DFT results

Ag2IF (Cmce); r2SCAN meta-GGA; high-frequency dielectric constant ε∞ (r2SCAN) 5.92
Au2 O3 (Fdd2, No. 43); r2SCAN meta-GGA; high-frequency dielectric constant ε∞ (r2SCAN) 7.95